DFT results

When Ba3In3Ge2TaO14 (P321) is calculated with HSE06, the cell volume V is 368.9 Å³ and the number of formula units Z is 1.
We ran PBE+D3(BJ) on H₄PF (P6₃mc) and found that its cell volume V is 272.1 Å³ and its number of atoms in the cell is 12.
When PtNi₂ (Cmcm) is calculated with PET-OMat-S (machine-learned potential), the cell volume V (12 atoms) is 150.2 Å³.
We ran HISS on BaLuPd2P2 (C2/m) and found that its cell volume V is 250.5 Å³ and its number of formula units Z is 2.
When BaLaNi2Sb2 (P-3m1) is calculated with r2SCAN+rVV10, the cell volume V (Z = 1) is 153.6 Å³ and the volume per atom is 25.60 Å³.
We ran HSE06 on Li2PdIn (F-43m) and found that its cell volume V (Z = 4) is 258.2 Å³.
When beta-iron monoboride (Pnma) is calculated with PBE, the cell volume V (Z = 4) is 63.51 Å³.
We ran HSE06 on Ba₂Ga₃Si (P6/mmm) and found that its cell volume V is 335.9 Å³, its number of atoms in the cell is 12 and its volume per atom is 28.00 Å³.
We ran r2SCAN on HfSe (P6̄m2) and found that its cell volume V is 38.66 Å³, its number of formula units Z is 1 and its volume per atom is 19.33 Å³.
When In₂AsP (P3m1) is calculated with GFN1-xTB (tight binding), the cell volume V is 327.1 Å³ and the number of formula units Z is 3.
We ran PBEsol on D019 YMg₃ and found that its cell volume V is 195.6 Å³ and its number of atoms in the cell is 8.
We ran r2SCAN on BaCaH₂(NH₂)₂ (Pm) and found that its cell volume V is 110.7 Å³ and its number of formula units Z is 1.
We ran r2SCAN on Rb₂ZnO₂ (I4/mmm) and found that its cell volume V is 230.9 Å³ and its number of atoms in the cell is 10.
We ran HISS on BaRh₂Sb₂ (I4/mmm) and found that its cell volume V is 243.5 Å³ and its number of formula units Z is 2.
We ran BLYP on Ga₃AsSb₂ (Imm2) and found that its cell volume V (Z = 2) is 360.9 Å³.
We ran r2SCAN on molybdenum trisulfide (MoS₃) (Imma) and found that its cell volume V is 308.6 Å³ and its number of formula units Z is 4.
We ran PBEsol on ordered Hf₀.₂₅Zr₀.₇₅Se₂ (R3̄m) and found that its cell volume V (hexagonal axes) is 762.2 Å³ and its number of atoms in the cell is 36.
We ran vdW-DF-cx on WMoTe₄ (P6̄m2) and found that its cell volume V is 150.6 Å³ and its number of formula units Z is 1.
We ran r2SCAN on Zr₃Fe₃Ga₂Si (P6̄2m) and found that its cell volume V (9 atoms) is 144.3 Å³.
When molybdenum mononitride (MoN) (P6₃/mmc) is calculated with r2SCAN, the cell volume V is 79.90 Å³ and the number of atoms in the cell is 8.
We ran PBEsol on Hf₂NbVO₈ (Cmm2) and found that its cell volume V is 278.5 Å³ and its number of formula units Z is 2.
We ran r2SCAN on SnNb₅Se₈ (C2/m) and found that its cell volume V (Z = 2) is 587.7 Å³.
When Pd₂AlSn₃ (Pn3̄m) is calculated with r2SCAN, the cell volume V is 254.4 Å³ and the number of formula units Z is 2.
When PrAgO (P4/nmm) is calculated with HSE06, the cell volume V is 123.7 Å³ and the number of formula units Z is 2.
We ran MACE-MPA-0 (machine-learned potential) on CaCdCo₅Zn₅ (P3m1) and found that its cell volume V (12 atoms) is 181.6 Å³ and its volume per atom is 15.13 Å³.
We ran HSE06 on MnZnB (Cmmm) (remark: doubtful: it relaxed to a cell whose proportions differ from the given one's by over 8%) and found that its cell volume V (Z = 4) is 152.4 Å³ and its volume per atom is 12.70 Å³.
We ran PBEsol on Pb2SSe (Fd-3m) and found that its cell volume V (64 atoms) is 1730 Å³ and its volume per atom is 27.04 Å³.
We ran PBEsol on Ni₄Zn₃Ge (I4/mmm) and found that its cell volume V is 185.9 Å³, its number of formula units Z is 2 and its volume per atom is 11.62 Å³.
When silicon carbide (SiC) (P4₂/mnm) is calculated with r2SCAN, the cell volume V (8 atoms) is 85.92 Å³.
We ran vdW-DF2 on zinc germanium nitride (ZnGeN₂) (R3̄m) and found that its cell volume V (hexagonal axes) is 130.0 Å³ and its number of formula units Z is 3.
We ran PBEsol on TiV₂ (Fd3̄m) and found that its cell volume V is 345.7 Å³ and its number of formula units Z is 8.
We ran r2SCAN+rVV10 on Na₂Ge₃P₃ (C2/m) and found that its cell volume V is 709.4 Å³, its number of atoms in the cell is 32 and its volume per atom is 22.17 Å³.